{"formula": "cubic Xe(110)/hexagonal BeO(11-20) heterojunction", "xc": "r2SCAN+rVV10 with HSE06 band edges", "valence-band edge of Xe above that of BeO [eV]": 0.52, "conduction-band edge of Xe above that of BeO [eV]": -2.10}
{"formula": "ferroelectric orthorhombic hafnium(IV) oxide", "case": "O interstitial (O_i)", "xc": "HSE06", "metastable (+/0) charge transition level above the VBM [eV]": 0.78, "metastable (+/0) charge transition level below the CBM [eV]": 5.31, "metastable (0/−) charge transition level above the VBM [eV]": 2.90, "metastable (0/−) charge transition level below the CBM [eV]": 3.19, "metastable (−/2−) charge transition level above the VBM [eV]": 1.82, "metastable (−/2−) charge transition level below the CBM [eV]": 4.27}
{"formula": "lanthanum lutetium oxide (LaLuO3)", "sg": "R-3", "case": "holes", "xc": "r2SCAN+SOC", "thermopower at 600 K for a doping level of 1e+18 cm⁻³ [uV/K]": 784, "thermopower at 600 K for a doping level of 1e+19 cm⁻³ [uV/K]": 585, "thermopower at 600 K for a doping level of 1e+20 cm⁻³ [uV/K]": 387, "thermopower at 600 K for a doping level of 1e+21 cm⁻³ [uV/K]": 187}
{"formula": "AgBiSBr2", "sg": "Cmcm", "xc": "r2SCAN+rVV10", "minimum silver–sulfur bond distance d_min [angstrom]": 2.52, "minimum bismuth–sulfur bond distance d_min [angstrom]": 2.67, "minimum bismuth–bromine bond distance d_min [angstrom]": 2.96}
{"formula": "CuAgGa2", "sg": "R3m", "xc": "r²SCAN", "unscreened Drude ħω_p [eV]": 8.40, "minimum principal-axis bare plasma energy ħω_p,min [eV]": 7.72, "lowest volume plasmon energy E_p [eV]": 12.80, "negative of the ratio of the real to the imaginary part of the permittivity at 633 nm": 1.2, "solar absorptance α_s (opaque) [%]": 19, "luminous transmittance of a 10 nm thick film [%]": 19}
{"formula": "Mg2CrGa3", "sg": "Cmcm", "xc": "r²SCAN", "V/N [Å³/atom]": 17}
{"formula": "Ta2V3Si", "sg": "P63/mmc", "xc": "PBEsol+SOC", "energy of the highest-frequency phonon mode [meV]": 54}
{"formula": "guanajuatite (dibismuth triselenide)", "case": "Bi antisite on the Se site (Bi_Se), crystallographic site 4c, frac. coords. [0.22, 0.25, 0.3]", "xc": "r2SCAN+rVV10 with HSE06 band edges", "remark": "further charges may be stable", "zero-phonon line for hole capture in charge state -1 [eV]": 0.83, "structural relaxation energy after a defect of charge -1 captures a hole [eV]": 0.26, "average vibrational quantum for hole capture by a center of charge -1 [meV]": 12, "lower limit of the Huang-Rhys parameter for hole capture at q = -1": 21.2, "classical barrier ΔE_b for non-radiative hole capture in the -1 charge state [eV]": 0.32, "luminescence band maximum for radiative capture of a hole by the defect with charge -1 [eV]": 0.57}
{"formula": "Ge2Sb2Se5", "sg": "P-3m1", "case": "electrons", "xc": "HSE06+SOC", "maximum power factor per unit relaxation time (PF/τ) at 300 K [×10¹⁰ W/(m K² s)]": 15}
{"formula": "BaSiO3", "sg": "P212121", "xc": "r²SCAN", "remark": "signs depend on the cell's orientation", "EO coefficient r63 [pm/V]": -1.35, "EO coefficient r41 [pm/V]": -0.27, "EO coefficient r52 [pm/V]": -0.05}
{"formula": "CsCoFe2Cl8", "sg": "P-1", "xc": "r2SCAN+U+rVV10", "μ_0M [T]": 0.21, "spin polarisation at the Fermi level [%]": -100}
{"formula": "magnesium tin nitride (MgSnN2)", "sg": "R-3m", "xc": "r²SCAN", "magnetic moment [μB/atom]": 0.0}
{"formula": "Mn5MoSi2", "sg": "P-4m2", "xc": "GGA-PBEsol", "ΔH_f [eV atom⁻¹]": -0.3}
{"formula": "(VO)2(SeO3)3", "sg": "P21/c", "xc": "r²SCAN", "m*_DOS (electrons) [m_e]": 12, "effective density of states for electrons at T = 300 K [cm⁻³]": 1e+21, "splitting between the lowest and second-lowest conduction bands [eV]": 0.00, "valence-band hole effective mass [m_e]": 8.1, "valence-band density-of-states effective mass [m_e]": 8.1, "300 K effective density of valence-band states N_V [cm⁻³]": 5.8e+20}
{"formula": "Li2Pt(IO3)6", "sg": "P3", "case": "vacant Pt site (Va_Pt), reservoirs: phases into which the host would decompose", "xc": "r2SCAN with HSE06 band edges", "formation energy at the VBM for charge state +3 [eV]": 1.25, "formation energy at the VBM for charge state +2 [eV]": 1.91, "formation energy at the VBM for charge state +1 [eV]": 2.87, "formation energy at the VBM for charge state 0 [eV]": 3.17, "formation energy at the VBM for charge state -1 [eV]": 4.57}
{"formula": "UI3Br", "sg": "Cmcm", "xc": "r2SCAN+rVV10", "m_e* along a [m_e]": 4.1}
{"formula": "largely disordered Pb3Cd/a-ZrO2, interfacial oxygen 2 nm⁻²", "xc": "r²SCAN", "remark": "a learned potential made the glass", "work function of the separated electrode [eV]": 4.615, "rigid work of separation [J m⁻²]": 1.447}
{"formula": "Sr2MoOS3", "sg": "P1", "xc": "r²SCAN", "ΔH_f [eV atom⁻¹]": -2.0}
{"formula": "KZnAsO4", "sg": "I-4", "xc": "AFQMC on the volume (with the RPA's size correction)", "bulk modulus K calculated with AFQMC [GPa]": 46.3, "AFQMC atomic volume [Å³/atom]": 17.13, "relative change in cell volume on going from DFT to auxiliary-field QMC [%]": 0.3}
{"formula": "Ag2Te3Mo3O16", "sg": "C2", "case": "neutral Te interstitial (Te_i), 24 atoms per supercell", "xc": "HSE06", "remark": "doubtful: differences from other cells or methods may come from unequal k-meshes, smearings or other settings", "maximum local spin moment [Bohr magnetons]": 1.069}
{"formula": "Li4LaAg5", "sg": "P4/mmm", "case": "neutral Li vacancy, site 2g at 0 0 0.23, Li-rich", "xc": "r²SCAN", "remark": "Another defect let the crystal relax to a form that is 5 meV per atom lower, so the crystal may be unstable, though in a metal so small a gain may come from the sampling of k-points", "unrelaxed formation energy E_f [eV]": 1.18, "change in total magnetic moment [Bohr magnetons]": 0.1}
{"formula": "Ir(001) on TaN(001) (rock salt structure)", "xc": "r2SCAN+rVV10", "separation between the metal and substrate slabs [angstrom]": 2.00}
{"formula": "Ti5WMn6", "sg": "Cmmm", "xc": "r²SCAN", "magnetic moment [μB/atom]": 0.2}
{"formula": "Mg2MoO5", "sg": "Cmcm", "xc": "GLLB-SC", "calculated E_g [eV]": 3.3}
{"formula": "Fe2Pd5Pt2", "sg": "C2/m", "xc": "r²SCAN", "density of states at the Fermi level with spin-orbit coupling [per eV per atom]": 0.64}
{"formula": "YAgUS4", "sg": "Imma", "xc": "r2SCAN+rVV10", "density of states at the Fermi level with spin-orbit coupling [per eV per atom]": 0.11}
{"formula": "double perovskite Ca2ScSbO6", "case": "substitutional Fe on the Sc site (Fe_Sc)", "xc": "r2SCAN with HSE06 band edges", "remark": "further charges may be stable", "zero-phonon line for hole capture in charge state -1 [eV]": 3.85, "structural relaxation energy after a defect of charge -1 captures a hole [eV]": 0.84, "average vibrational quantum for hole capture by a center of charge -1 [meV]": 76, "lower limit of the Huang-Rhys parameter for hole capture at q = -1": 11.0, "classical barrier ΔE_b for non-radiative hole capture in the -1 charge state [eV]": 2.71, "luminescence band maximum for radiative capture of a hole by the defect with charge -1 [eV]": 3.02}
{"formula": "PtNiGe", "sg": "P4/nmm", "xc": "r²SCAN", "V/N [Å³/atom]": 14}
{"formula": "Li2MnRh2O5", "sg": "P3m1", "xc": "r2SCAN+U", "V/N [Å³/atom]": 10}
{"formula": "Fr2SnI4 (100) surface", "sg": "I4/mmm", "case": "9.2 Å thick film", "xc": "HSE06", "surface ionization energy [eV]": 5.0}
{"formula": "Ni2Zn3Si", "sg": "Fd-3m", "xc": "r²SCAN", "V/N [Å³/atom]": 12}
{"formula": "K2PbGe2Te4", "sg": "C2/m", "xc": "r²SCAN", "average K-site bond length (14 nearest neighbors) [angstrom]": 3.930}